Simulation summary

With r2SCAN+rVV10, we obtain for PtBaSb₂ [Cmcm] a bulk modulus K of 70 GPa.

With r2SCAN+rVV10, we obtain for Cu2CdSnTe4 [I-42m] a maximum directional lattice thermal conductivity at room temperature from the Boltzmann transport equation with r2SCAN of 5.64 W/m·K.

With r2SCAN, we obtain for ordered ZnTe₀.₂₅Se₀.₅S₀.₂₅ [I4̄2m] a one-dimensional r.m.s. amplitude of vibration of zinc atoms at 0 K of 0.048 Å, a one-dimensional r.m.s. amplitude of vibration of tellurium atoms at 0 K of 0.038 Å, a one-dimensional r.m.s. amplitude of vibration of selenium atoms at 0 K of 0.042 Å and a one-dimensional r.m.s. amplitude of vibration of sulfur atoms at 0 K of 0.050 Å.

With r2SCAN, we obtain for LaLi₂SbTe₃S [Pm] a volume of 28.8 Å³ per atom.

With HSE06, we obtain for Li2CoI4 [I-42m] a calculated lowest direct bandgap of 3.46 eV and a calculated E_g (with SOC) of 3.19 eV.

Calculations on OsLa₂NaO₆ [P2₁/c] with r2SCAN yield a mean atomic spin moment of osmium including its induced spin density of 3 μB.

With HSE06, we obtain for K2TiF5 [Pnma] a calculated lowest direct bandgap of 3.25 eV.

Calculations on the (122) surface of Ru₁₃Mn₃ [Amm2] with r2SCAN yield a γ_surf of 2.62 J/m².

With r2SCAN, we obtain for SrGeF₆ [R3̄] a ΔE(VB1–VB2) of 0.00 eV.

With r2SCAN, we obtain for Pt₅Cr [Cmmm] a net spin moment of 0.00 Bohr magnetons per atom.

Calculations on valence-band holes in NaCl-type TmP with r2SCAN + SOC (remark: The undoped crystal's own electrons and holes change the coefficient by 10 μV/K or more up to 10²¹ per cm³ at 300 K, up to 10²¹ at 600 K and up to 10²¹ at 900 K, and the second set's often at heavier doping and lower temperature too. Those values, of which some even have their sign reversed, hang on the overlap, and on giving electrons and holes the same relaxation time. r2SCAN can close a real gap. In the DFT code and without spin-orbit coupling, HSE06 gives these bands no gap) yield a S at carrier concentration 1e+18 cm⁻³ and T = 900 K of -13 μV/K, a S at carrier concentration 1e+19 cm⁻³ and T = 900 K of -13 μV/K, a S at carrier concentration 1e+20 cm⁻³ and T = 900 K of -10 μV/K and a S at carrier concentration 1e+21 cm⁻³ and T = 900 K of 24 μV/K.

Calculations on PbB2ZrO6 [R-3] with HSE06+BSE yield a binding energy E_bind of the lowest momentum-direct exciton of 0.632 eV, an energy of the first bright exciton of 4.968 eV and a real part of the complex refractive index at 589 nm with excitonic effects of 2.139.

With r2SCAN+U, we obtain for Mn₃CsO₆ [C2/m] a largest spin magnetic moment in an atom-centered sphere of 3.32 μB.

Calculations on NpFr₃Cl₆ [C2/m] with r2SCAN+U yield a distance to the convex hull of 0.0 meV per atom and a ρ of 4.41 g/cm3.

With r2SCAN, we obtain for Ga₂ZnIr₄Sc [P4/mmm] an absorptive part of the interband relative permittivity at 0.5 eV of 20, an absorptive part of the interband relative permittivity at 0.75 eV of 20, an absorptive part of the interband relative permittivity at 1 eV of 15, an absorptive part of the interband relative permittivity at 1.25 eV of 17, an absorptive part of the interband relative permittivity at 1.5 eV of 16 and an absorptive part of the interband relative permittivity at 2 eV of 15.

Calculations on CuI₂Br₄ [P1] with r2SCAN+rVV10 yield a formation enthalpy of -0.14 eV/atom.

With r2SCAN, we obtain for Cd₅Ca [P6/mmm] a calculated band gap E_g of 0.00 eV.

Calculations on GaTa₈P₃ [P422] with SevenNet-l3i5 (machine-learned potential) yield a bulk modulus K of 205 GPa.

Calculations on GaS [C2/m] (T/K = 300) with r2SCAN+rVV10 yield a lattice thermal conductivity along the a axis within a single 100 nm grain of 2.2 W/m·K, a b-axis κ_ph within one 100 nm crystallite of 14 W/m·K and a lattice contribution to the thermal conductivity along c within one grain of size 100 nm of 3.1 W/m·K.

Calculations on TaKSiO₅ [C2/c] with r2SCAN yield a m_h at 18° to the (100) plane normal of 1.9 m₀, a hole effective mass at 18 degrees from the crystallographic c direction of 4.5 m₀ and a b-axis hole effective mass of 6.5 m₀.

With r2SCAN, we obtain for TaNbMo2 [C2/m] a ρ of 11.59 g/cm3, an average nearest-neighbour interatomic distance of 2.753 Å, a lattice parameter along the a axis of 5.651 Å, a unit-cell edge length b of 8.936 Å, a unit-cell edge length c of 2.820 Å and an interaxial angle β in the conventional cell of 110.5 degrees.

Calculations on Si4As7N [R3] with PBEsol yield a lowest Γ-point phonon frequency excluding acoustic modes (imaginary reported as negative) of 94.02 1/cm.

Calculations on NiTiGe [Pnma] with r2SCAN yield a mean on-site force constant Φ_ii of Ti of 156 N/m, a mean on-site force constant Φ_ii of Ni of 150 N/m and a mean on-site force constant Φ_ii of Ge of 218 N/m.

Calculations on PbBa [Cmcm] with r2SCAN + SOC (remark: The undoped crystal's own electrons and holes change the coefficient by 10 μV/K or more up to 10²¹ per cm³ at 300 K, up to 10²¹ at 600 K and up to 10²¹ at 900 K, and the second set's often at heavier doping and lower temperature too. Those values, of which some even have their sign reversed, hang on the overlap, and on giving electrons and holes the same relaxation time. r2SCAN can close a real gap. HSE06 gives these bands no gap) yield a Seebeck coefficient S_a of the undoped material at room temperature of 2 μV/K, a Seebeck coefficient S_a of the undoped material at 600 K of 8 μV/K, a Seebeck coefficient S_a of the undoped material at 900 K of 14 μV/K, a thermoelectric power of the undoped crystal parallel to the b axis at room temperature of -40 μV/K, a thermoelectric power of the undoped crystal parallel to the b axis at 600 K of -84 μV/K and a thermoelectric power of the undoped crystal parallel to the b axis at 900 K of -118 μV/K.

With r2SCAN+rVV10 with HSE06 band edges, we obtain for a S-site vacancy (VS) in ordered CdSe₀.₂₅S₀.₇₅ [Pmn2₁] (4b lattice site, (x, y, z) = (0.25, 0.33, 0.11), growth limit where this defect forms most easily) (remark: further charges may be stable) a defect formation enthalpy with the Fermi energy at midgap of 1.23 eV.

With r2SCAN, we obtain for CuIr₄MnGe₂ [P4/mmm] (remark: not the ground state; doubtful) a net spin moment of 0.00 Bohr magnetons per atom.

With HSE06, we obtain for interstitial P diffusion in monoclinic HfO₂ (q=+5) (remark: this method missed its lab check) a migration barrier in the (1 0 0) plane of 2.44 eV.

With WC, we obtain for BiMgBaF [P4/nmm] a volume of 26.2 Å³ per atom.

Calculations on interstitial K diffusion in CdTe (q=+1) with RPA+ on r2SCAN's orbitals (remark: this method missed its lab check) yield a migration energy E_m for 3D transport of 0.94 eV.

With HSE06 + SOC, we obtain for valence-band holes in β-Si₃N₄ a S at carrier concentration 1e+18 cm⁻³ and T = 900 K of 717 μV/K, a S at carrier concentration 1e+19 cm⁻³ and T = 900 K of 519 μV/K, a S at carrier concentration 1e+20 cm⁻³ and T = 900 K of 323 μV/K and a S at carrier concentration 1e+21 cm⁻³ and T = 900 K of 153 μV/K.

Calculations on Cd₅Mg₂STe₆ [Cm] (ε_[010] = -2%, uniaxial) with r2SCAN yield a calculated band gap E_g of 1.32 eV.

With HSE06, we obtain for FeMg₂O₄ [Cmmm] (parallel (FM) spin order) a maximum spin magnetic moment on a single atom of 2.046 μB.